DFT results

With r2SCAN meta-GGA, we obtain for GaAlSr6O2 (P4/mmm) (ordered P4/mmm structure with 67% unlike-atom pairs) a density of states within about 0.4 eV of the Fermi level of 0.664 states/eV per atom and an energy relative to the Fm-3m order of -0.204 meV/atom. Calculations on ZnNbTi3 (C2/m) with r2SCAN meta-GGA (remark: metallic, and in good metals electrons carry most of the heat) yield a bulk over shear modulus of 2.93, a longitudinal sound speed of 5.17 km/s, a transverse sound speed of 2.50 km/s, a mean sound speed of 2.81 km/s, a Debye temperature of 327 K and a minimum lattice thermal conductivity of 0.86 W/(m K). Calculations on BaZn3In (I4mm) with GGA-PBEsol yield a density of states within about 0.2 eV of the Fermi level of 0.618 states/eV per atom, a shear modulus (Hill average) of 17.24 GPa, a Young's modulus (Hill average) of 46.27 GPa, an elastic constant C11 of 90.74 GPa, an elastic constant C12 of 13.44 GPa and an elastic constant C13 of 43.17 GPa. Calculations on a pair made of S at a substitutional site and F at an interstitial site in Si with r2SCAN meta-GGA yield a transition level above valence band (+1/0) of 0.73 eV. With r2SCAN meta-GGA, we obtain for Zn2CuCa2P3 (P63/mmc) a field gradient Vzz (Ca) of -0.32 ×10²¹ V/m², a field gradient's asymmetry (Ca) of 0.00, a quadrupole coupling size (Ca) of 0.318 MHz, a highest NQR line (Ca) of 0.068 MHz, a field gradient Vzz (Cu) of 11.1 ×10²¹ V/m² and a field gradient's asymmetry (Cu) of 0.00. Calculations on Al5P2As2Sb (I-4m2) with HSE06 hybrid DFT yield a theoretical smallest direct gap of 1.636 eV. With MACE-MPA-0 (machine-learned potential), we obtain for Al5Ga2As4Sb3 (R3m) an elastic constant C44 of 24.49 GPa, a Poisson's ratio (Hill average) of 0.302, a Vickers hardness (empirical estimate) of 4.202 GPa, a longitudinal speed of sound in a polycrystal of 4.785 km/s, a transverse speed of sound in a polycrystal of 2.547 km/s and an elastic Debye temperature of 286.1 K. With GGA-PBEsol, we obtain for SiSn (P-6m2) ((0001) in-plane biaxial strain of -1%) a lowest optical phonon at the zone centre (negative if imaginary) of 42.06 cm⁻¹, a mean lattice thermal conductivity at 300 K of 48.59 W/(m K), a lattice thermal conductivity across the c axis at 300 K of 54.12 W/(m K), a lattice thermal conductivity along the c axis at 300 K of 37.55 W/(m K) and a mean lattice thermal conductivity at 300 K with a single isotope of each element of 55.54 W/(m K). Calculations on Al2Ga2GeAs2Se (C2) with DFT-LDA yield a hole mass (harmonic mean over directions) of 0.189 m_e. Calculations on a β-Ga2O3/β-AlGaO3 heterostructure, (−201) orientation, at the in-plane lattice constant of β-Al0.75Ga1.25O3 with a dielectric-dependent hybrid + SOC yield an electron barrier from the first layer into the second of 0.859 eV, a theoretical first layer's gap of 5.210 eV and a theoretical second layer's gap of 6.275 eV. With r2SCAN meta-GGA, we obtain for Ba2SiN2 (Cmce) a rms displacement along one axis at 0 K (Ba) of 0.040 Å, a rms displacement along one axis at 0 K (Si) of 0.053 Å and a rms displacement along one axis at 0 K (N) of 0.069 Å. With r2SCAN meta-GGA, we obtain for Sr7ZrSi6O21 (R-3) a mean electron effective mass of 0.53 electron masses. With r²SCAN+rVV10, we obtain for Ag2ZnSiS4 (Pc) a volume of 21 Å³ per atom. Calculations on orthorhombic Sr3P4(110) covered by cubic ZnGa2O4(100) with r²SCAN+rVV10 yield a shortest distance across of 2.29 Å. With r2SCAN meta-GGA, we obtain for PtSb2 (Pnnm) a field gradient Vzz (Sb) of 8.76 ×10²¹ V/m², a field gradient's asymmetry (Sb) of 0.23, a quadrupole coupling size (Sb) of 115 MHz and a highest NQR line (Sb) of 34.1 MHz. Calculations on Sc2ZnS4 (Fd-3m) (absolute temperature 300 K) with r2SCAN meta-GGA yield a frequency below which heat is carried in 100 nm grains (50%) of 72 cm-1 and a frequency below which heat is carried in 100 nm grains (90%) of 176 cm-1.